Computed values

orthorhombic potassium zirconium sulfide K2ZrS3 (space group Cmc21, No. 36) by r²SCAN+rVV10 -> conventional cell volume 683.5 Å³, number of atoms in the cell 24
orthorhombic Zn2AlAsSe2 (space group C222, No. 21) by DFT (r2SCAN) -> conventional cell volume (Z = 4) 547.9 Å³, volume per atom 22.83 Å³
tetragonal Ge5S4Te (space group I-4m2, No. 119) by HISS (remark: doubtful: it relaxed to a cell whose proportions differ from the given one's by over 8%) -> conventional cell volume 464.5 Å³, number of formula units Z 2
tetragonal vanadium copper antimonide VCuSb (space group I4/mmm, No. 139) by DFT (r2SCAN) -> conventional cell volume 201.2 Å³, number of formula units Z 4